Si5C2N4 (space group No. 8) | hybrid DFT (HSE06) | unit cell volume: 229.7 Å³ | number of atoms in the cell: 22 | volume per atom: 10.44 Å³
Rb2IrO3 (rubidium iridium oxide) (space group No. 11) | DFT (r2SCAN) | cell volume (Z = 2): 287.0 Å³ | volume per atom: 23.92 Å³
MgZrNi4 intermetallic (space group No. 216) | PET-OMat-S (machine-learned potential) | unit cell volume: 320.9 Å³ | number of formula units Z: 4
Sr2HfTiO6 (strontium hafnium titanium oxide) (space group No. 38) | MACE-MPA-0 (machine-learned potential) | unit-cell volume (20 atoms): 268.8 Å³ | volume per atom: 13.44 Å³
Pb2AcBr2F5 (space group No. 12) | DFT (r2SCAN) | volume of the conventional unit cell (40 atoms): 767.2 Å³
Y2B (yttrium boride) (space group No. 166) | DFT (r2SCAN) | unit cell volume (hexagonal axes): 240.2 Å³ | number of formula units Z: 3
ilmenite-type MgSnO3 (space group R-3) | WC | cell volume (hexagonal axes): 349.2 Å³ | number of atoms in the cell: 30
Al2AsSb (space group No. 160) | PBE+D3 | unit cell volume (hexagonal axes): 317.4 Å³ | number of formula units Z: 3 | volume per atom: 26.45 Å³
RbPb2Br5 (rubidium lead bromide) (space group No. 140) | rVV10 | cell volume: 1042 Å³ | number of formula units Z: 4
FeNiB2 (iron nickel boride) (space group No. 74) | MACE-MPA-0 (machine-learned potential) | unit cell volume (Z = 4): 125.6 Å³
In2Ga2Se3Te (space group No. 8) | r²SCAN+D3(BJ) | unit cell volume: 455.7 Å³ | number of formula units Z: 2
Ag4ZrSnS6 (silver zirconium tin sulfide) (space group No. 143) | DFT (r2SCAN) | unit cell volume: 259.6 Å³ | number of formula units Z: 1
LaPdAs (lanthanum palladium arsenide) (space group No. 109) | HISS | cell volume V: 271.1 Å³ | number of formula units Z: 4
CsRbCl2 (cesium rubidium chloride) (space group No. 123) | r²SCAN+rVV10 | unit cell volume: 126.9 Å³ | number of formula units Z: 1 | volume per atom: 31.73 Å³
SnGe (tin germanide) (space group No. 44) | GFN1-xTB (tight binding) | volume of the unit cell: 340.1 Å³ | number of formula units Z: 6
NiCoCu4Al6 intermetallic (space group No. 10) | DFT (PBEsol) | unit cell volume (12 atoms): 156.1 Å³ | volume per atom: 13.01 Å³